crystal & space group & method & remark & net moment [μB/formula unit] \\
\hline
Sb$_{3}$Zr$_{5}$ & P6$_{3}$/mcm, hexagonal & DFT (r2SCAN) & the magnetic order is undecided & 1.32 \\
MnS$_{2}$Se$_{4}$Ta$_{2}$ & P3m1, trigonal & DFT (r2SCAN) & another spin order may be lower & 4.53 \\